P63mc AlN(10-10) on P63/mmc LiO(10-10)
functional: r2SCAN+rVV10 with HSE06 band edges
valence band offset of the film with respect to the substrate: 0.12 eV
conduction band offset of the film with respect to the substrate: 1.41 eV